Simulation summary

r2SCAN gives SiP2 (Pa-3) (on the lattice of GeP2) a polycrystalline Poisson's ratio ν (Hill average) of 0.120, an aggregate compressional wave velocity VP of 7.234 km s⁻¹, an aggregate shear-wave velocity VS of 4.754 km s⁻¹ and a Debye temperature derived from elastic moduli of 595.8 K.
r2SCAN+rVV10 shifted to the HSE06 gap predicts that CsAgZn₂Cl₆ (C2/c) has a zero-frequency electronic refractive index of 1.74, a high-frequency relative permittivity of 3.02, a refractive index at 589 nm of 1.77, an optical anisotropy Δn in the long-wavelength limit of 0.032, a Δn(589 nm) of 0.035 and a νd of 40.